compound & symmetry & functional & result \\
\hline
Cd₄ZnSe₄S & P1, no. 1 & Stillinger-Weber (force field) & cell volume V 260.5 Å³; number of formula units Z 1; volume per atom 26.05 Å³ \\
ZnScIrPt & F4̄3m, no. 216 & r²SCAN & cell volume V (Z = 4) 244.6 Å³ \\